{"formula": "TiOF2 (titanium oxydifluoride)", "sg": "P-6m2", "case": "element: K", "xc": "r2SCAN+U", "magnitude of the volume change per added K atom [Å³]": 5.0, "average potassium insertion voltage [V]": 2.79, "theoretical specific capacity for potassium insertion [mAh/g]": 78}